DFT results

With AMSET without the carriers' screening of phonons (r²SCAN's bands fitted to HSE06's, with spin-orbit coupling), we obtain for Ba2SiSb2As2 (Fdd2) (temperature: 300, bands: hse06, carriers: electrons, doping: 19) a μ_n at 300 K from AMSET of 34 cm² V⁻¹ s⁻¹, an electron drift mobility along the second-best axis at T = 300 K from AMSET of 45 cm² V⁻¹ s⁻¹, a POP share of the total electron scattering rate at 300 K (pure crystal) of 98 %, a polar optical phonon scattering rate of electrons in the pure crystal at 300 K of 91.5 per ps, an electron mobility at n = 10¹⁹ cm⁻³ and 300 K (AMSET) of 31 cm² V⁻¹ s⁻¹ and an electrical conductivity at an electron concentration of 10¹⁹ cm⁻³ and 300 K (AMSET) of 49 S/cm.
With AMSET without the carriers' screening of phonons (r²SCAN's bands fitted to HSE06's, with spin-orbit coupling), we obtain for Cd2Si2AsP3 (C2, #5) a μ_n at 300 K from AMSET of 305 cm² V⁻¹ s⁻¹, an AMSET-calculated power factor (PF) at 300 K, maximised over electron concentration of 7.3 μW/(cm K²), a thermoelectric power from AMSET for 10¹⁹ electrons/cm³ at 300 K of -178 μV/K, a zT_max (n-type, 300 K, assumed κ_lat) of 0.18, an electron drift mobility along the second-best axis at T = 300 K from AMSET of 366 cm² V⁻¹ s⁻¹ and a polar optical phonon scattering rate of electrons in the pure crystal at 300 K of 15.3 per ps.